First-principles data

rutile titania, H$_\text{i}$-Mg$_\text{Ti}$ associate | hybrid DFT (HSE06) (remark: sensitive to the host's soft mode; the host may rearrange around Mg_Ti–H_i(+2); the host may rearrange around Mg_Ti–H_i(+1)) | trap level E$_t$ − E$_v$ (2+/+) 0.30 eV | trap depth E$_c$ − E$_t$ (2+/+) 3.08 eV
BaSbO2Cl [Cmcm], N on O's site | r2SCAN with HSE06 band edges (remark: further charges may be stable) | trap level E$_t$ − E$_v$ (0/-) 1.57 eV | trap depth E$_c$ − E$_t$ (0/-) 2.41 eV